{"formula": "ilmenite-type zinc metatitanate", "sg": "No. 148", "xc": "DFT-PBEsol", "volume of the conventional unit cell (hexagonal axes) [Å³]": 307.9, "number of atoms in the cell": 30}
{"formula": "RbLu(CO3)2", "sg": "P21/m", "xc": "PBE0", "conventional cell volume (Z = 2) [Å³]": 281.8}
{"formula": "orthorhombic SiH₂Se", "sg": "No. 52", "xc": "r²SCAN+rVV10", "cell volume (Z = 4) [Å³]": 289.1}
{"formula": "hcp lead", "xc": "PET-OMat-S (machine-learned potential)", "volume of the unit cell (2 atoms) [Å³]": 64.88}
{"formula": "monoclinic Ag₂TeS₃", "sg": "No. 9", "xc": "DFT-PBE", "conventional cell volume [Å³]": 592.8, "number of formula units Z": 4, "volume per atom [Å³]": 24.70}
{"formula": "orthorhombic AlKSTe", "sg": "No. 24", "xc": "DFT-HSE06", "cell volume [Å³]": 497.4, "number of formula units Z": 4}
{"formula": "monoclinic SrBON", "sg": "No. 14", "xc": "DFT-HSE06", "conventional cell volume (48 atoms) [Å³]": 615.4}
{"formula": "orthorhombic LaPb₂RbCl₈", "sg": "No. 47", "xc": "r²SCAN+rVV10", "volume of the conventional unit cell (Z = 1) [Å³]": 349.2}
{"formula": "orthorhombic ReTaB₂", "sg": "No. 38", "xc": "DFT-r2SCAN", "unit cell volume (Z = 2) [Å³]": 84.24}
{"formula": "orthorhombic WMo₃Se₈", "sg": "No. 44", "xc": "MACE-MPA-0+D3(BJ) (machine-learned potential)", "unit cell volume [Å³]": 491.8, "number of formula units Z": 2}
{"formula": "hexagonal GaZnLa", "sg": "No. 194", "xc": "vdW-DF3-opt1", "conventional cell volume [Å³]": 134.9, "number of formula units Z": 2}
{"formula": "TiWGe", "sg": "P4/nmm", "xc": "DFT-r2SCAN", "cell volume V [Å³]": 92.01, "number of atoms in the cell": 6, "volume per atom [Å³]": 15.33}